Q: What does r2SCAN+U give for monoclinic MnVO4 (space group C2/m)?
A: The hull distance is 18 meV per atom and the ρ is 3.95 g cm⁻³.

Task: estimate the r2SCAN+rVV10 result for triclinic C7H12ClNO6 (space group P-1).
Answer: hull distance 110 meV per atom, cohesive energy per atom 4.57 eV atom⁻¹ and ρ 1.68 g cm⁻³

Q: What does r2SCAN+U give for monoclinic NaVCl3 (space group C2/c)?
A: The hull distance is 37 meV per atom and the ρ is 2.59 g cm⁻³.

When Sb2O3 (phase not stated) is measured, the cohesive energy is 4.0547 eV per atom (0 K) and the density is 5.67 g/cm³ (powder, white pigment, printed as relative density). When Sb4O6 (phase not stated) is measured, the formation enthalpy is -344 kcal/mol (298 K).
Task: estimate the r2SCAN+rVV10 result for Sb2O3 (space group C2/m).
Answer: hull distance 36 meV per atom, cohesive energy per atom 4.24 eV atom⁻¹, ρ 5.59 g cm⁻³ and formation energy per atom including spin-orbit coupling -1.399 eV atom⁻¹

Q: What does r2SCAN+U give for monoclinic FePuF5 (space group C2/c)?
A: The hull distance is 92 meV per atom, the ρ is 5.74 g cm⁻³ and the formation energy per atom including spin-orbit coupling is -3.379 eV atom⁻¹.

Task: estimate the r²SCAN result for rhombohedral Ag2ZrTeO6 (space group R-3).
Answer: hull distance 2 meV per atom, cohesive energy per atom 4.67 eV atom⁻¹, ρ 7.16 g cm⁻³ and formation energy per atom including spin-orbit coupling -1.587 eV atom⁻¹

Task: estimate the r2SCAN+rVV10 result for trigonal GdYCBr2 (space group P3m1).
Answer: hull distance 8 meV per atom, cohesive energy per atom 5.37 eV atom⁻¹ and ρ 5.77 g cm⁻³

Q: What does r²SCAN give for monoclinic ErBiO4 (space group C2/c) (remark: 4f levels left out)?
A: The hull distance is 0.0 meV per atom, the ρ is 9.46 g cm⁻³ and the formation energy per atom including spin-orbit coupling is -2.172 eV atom⁻¹.

Q: What does r2SCAN+rVV10 give for CsBiIn2I6 (space group R3)?
A: The hull distance is 95 meV per atom, the cohesive energy per atom is 2.45 eV atom⁻¹, the ρ is 4.70 g cm⁻³ and the formation energy per atom including spin-orbit coupling is -0.677 eV atom⁻¹.

Q: What does r²SCAN give for Ac2Ti2O5S2 (space group I4/mmm)?
A: The hull distance is 65 meV per atom, the cohesive energy per atom is 6.45 eV atom⁻¹, the ρ is 6.11 g cm⁻³ and the formation energy per atom including spin-orbit coupling is -3.128 eV atom⁻¹.

Q: What does r²SCAN give for Pr3Si6N11 (space group P4bm) (remark: 4f levels left out)?
A: The hull distance is 0.0 meV per atom and the ρ is 4.96 g cm⁻³.

In experiments on MgAl2O4 (Fd-3m), the cohesive energy is 6.101 eV per atom and the density is 3.578 g/cm³ (single crystal).
Task: estimate the r²SCAN result for CaFe2O4-type MgAl2O4.
Answer: hull distance 90 meV per atom, cohesive energy per atom 6.06 eV atom⁻¹ and ρ 3.95 g cm⁻³